r2SCAN run on Li3WRh4 (I4/mmm) finished: hyperbolic bandwidth = 0.00 eV, interband ε2 averaged over 800–2500 nm = 51
r2SCAN run on tetragonal CaInRh₂ (P4/mmm) finished: hyperbolic bandwidth = 0.00 eV, interband ε2 averaged over 800–2500 nm = 24
r2SCAN run on tetragonal Al₇CuLa₂ (P4̄m2) finished: hyperbolic bandwidth = 0.00 eV, interband ε2 averaged over 800–2500 nm = 47
r2SCAN run on orthorhombic Hf₃Mg₂Zr₂ (Cmmm) finished: hyperbolic bandwidth = 0.00 eV, interband ε2 averaged over 800–2500 nm = 51
r2SCAN run on tetragonal AlY₂Zn₇ (P4̄m2) finished: hyperbolic bandwidth = 0.00 eV, interband ε2 averaged over 800–2500 nm = 30
r2SCAN run on orthorhombic Au₃Ga₅Sr₂ (Ibam) finished: hyperbolic bandwidth = 0.00 eV, interband ε2 averaged over 800–2500 nm = 37
r2SCAN run on monoclinic AgGa₂Mg₆ (C2/m) finished: hyperbolic bandwidth = 0.00 eV, interband ε2 averaged over 800–2500 nm = 76
r2SCAN run on hexagonal BaSi₆Y₂ (P6/mmm) finished: hyperbolic bandwidth = 0.00 eV, interband ε2 averaged over 800–2500 nm = 52
r2SCAN run on orthorhombic H₄Na₃Pt (Cmcm) finished: hyperbolic bandwidth = 2.20 eV, interband ε2 averaged over 800–2500 nm = 2.4
r2SCAN run on Y2Ni3RuGa4 (P-4m2) finished: hyperbolic bandwidth = 0.00 eV, interband ε2 averaged over 800–2500 nm = 40
r2SCAN run on rhombohedral Mg₄MnN₈Nb₃ (R3̄m) finished: hyperbolic bandwidth = 0.26 eV, interband ε2 averaged over 800–2500 nm = 5.2
r2SCAN run on Y3Pd3Al8 (Immm) finished: hyperbolic bandwidth = 0.00 eV, interband ε2 averaged over 800–2500 nm = 38